AMSET in r²SCAN predicts that Zn2VN3 (space group Cmc21) (temperature: 300, carriers: electrons, doping: 19) has an AMSET-calculated electron mobility μe at 300 K of 109 cm² V⁻¹ s⁻¹, a Seebeck coefficient calculated with AMSET at 300 K and an electron concentration of 10¹⁹ cm⁻³ of -237 uV/K and a peak n-type thermoelectric power factor S²σ at 300 K from AMSET of 7.9 μW/(cm K²).